Task: estimate the r²SCAN result for NaAlMoO<sub>4</sub>F<sub>2</sub> in P2<sub>1</sub>/c (window: 700 1400).
Answer: Raman shift of the strongest line from 700 to 1400 cm⁻¹ 968 cm-1, dS/dΩ of the strongest Raman line within 700–1400 cm⁻¹ 121.6 10⁻⁹ per cm and steradian, total Raman efficiency S<sub>tot</sub> in the 700–1400 cm⁻¹ window without LO lines 215.4 10⁻⁹ per cm and steradian, area of the dominant Raman band in the 700–1400 cm⁻¹ window normalised to the whole-spectrum area 29 % and ω<sub>max</sub>(Γ) without LO-TO splitting 991 cm-1